Mn2Hf3S8 in C2/m was studied in r²SCAN (remark: doubtful: two programs disagree under PBEsol), where its unit cell volume equals 554.8 Å³, its number of atoms in the cell equals 26 and its volume per atom equals 21.34 Å³. Mo2PtAg in Pmm2 was studied in SevenNet-0 (machine-learned potential), where its volume of the unit cell equals 63.32 Å³ and its number of formula units Z equals 1. Within PET-OMat-S (machine-learned potential), the indium gallium aluminum arsenide InGa2Al3As6 in P3m1 is found to have a unit cell volume (12 atoms) of 295.0 Å³. the strontium calcium zirconium oxide Sr3CaZr4O12 in P-42m was studied in r²SCAN, where its unit-cell volume equals 275.4 Å³ and its number of formula units Z equals 1. Within r²SCAN, the Sc-Pt-Pd-Zn compound ScPtPdZn in I-4m2 is found to have a unit cell volume of 124.9 Å³, a number of atoms in the cell of 8 and a volume per atom of 15.62 Å³. Na3Sr5Nb4V4O24 in P1 was studied in r²SCAN, where its unit cell volume equals 477.2 Å³, its number of atoms in the cell equals 40 and its volume per atom equals 11.93 Å³. Within r²SCAN, Hg3(AsO4)2 in P21/c is found to have a unit cell volume of 770.6 Å³ and a number of formula units Z of 4. NaCN in Pnma was studied in HSE, where its cell volume V (12 atoms) equals 321.1 Å³. the cerium nickel carbide CeNiC2 in Amm2 was studied in B3LYP, where its unit-cell volume equals 112.1 Å³ and its number of atoms in the cell equals 8. Within r²SCAN, the potassium thallium barium fluoride KTlBaF6 in P-31c is found to have a unit-cell volume of 361.1 Å³ and a number of formula units Z of 2. GaAl4Sb5 in Imm2 was studied in r²SCAN, where its unit cell volume equals 587.0 Å³ and its number of formula units Z equals 2. Within r²SCAN, DyAgTe2 in P-421m is found to have a cell volume of 237.5 Å³ and a number of atoms in the cell of 8. Within GGA-PBEsol, the yttrium scandium nitride YSc4N5 in C2/m is found to have a unit-cell volume of 235.7 Å³, a number of formula units Z of 2 and a volume per atom of 11.78 Å³. In4CuO7 in C2/m was studied in PET-OMat-S (machine-learned potential), where its conventional cell volume (24 atoms) equals 343.0 Å³ and its volume per atom equals 14.29 Å³. Cs4Mo4(TeO4)(SO4)7 in P3 was studied in r2SCAN+U, where its unit cell volume equals 785.3 Å³ and its number of atoms in the cell equals 48. W3Ag in Cmmm was studied in GGA-PBEsol, where its cell volume V (8 atoms) equals 127.3 Å³.